FeTaO4 in Pnc2 / r²SCAN+U / ΔE_f -2.58 eV atom⁻¹
Sr3Al2MoO9 in P-3m1 / DFT-LDA (remark: doubtful: it includes the strain energy of another functional's geometry) / ΔE_f -3.20 eV atom⁻¹